Computed values

crystal; symmetry; theory; distance to the next valence band [eV]
C3H5N5O6; P-1; r2SCAN+rVV10; 0.03
Tb2Ti2O7; Fd-3m; r2SCAN; 0.00
SrSO4; Cmcm; r2SCAN; 0.00
C8H9F2N3O4; P2_1; r2SCAN+rVV10; 0.00
potassium lead yttrium chloride (KPbYCl6); P-31c; r2SCAN+rVV10; 0.00
sodium gallium aluminum sulfide (Na2GaAlS4); I-4; r2SCAN; 0.34
YHSe; P-6m2; r2SCAN; 0.95
Li6NBr2Cl; I4/m; r2SCAN; 0.00
C13H13NO; P-1; r2SCAN+rVV10; 0.03
CsAcGeO4; P2_1/m; r2SCAN; 0.06
Cs2Cd3Cl8; C2/m; r2SCAN+rVV10; 0.09
Ga2P3O9F3; P63/m; r2SCAN; 0.00